Task: estimate the r2SCAN+U result for trigonal CaCo2F6 (space group P-31m, No. 162).
Answer: phonon entropy Sph(50 K) 15.3 J/(mol K), phonon entropy Sph(100 K) 56.7 J/(mol K), phonon entropy Sph(200 K) 146.7 J/(mol K), phonon entropy Sph(298 K) 218.7 J/(mol K), phonon entropy Sph(600 K) 363.6 J/(mol K) and phonon entropy Sph(1000 K) 475.2 J/(mol K)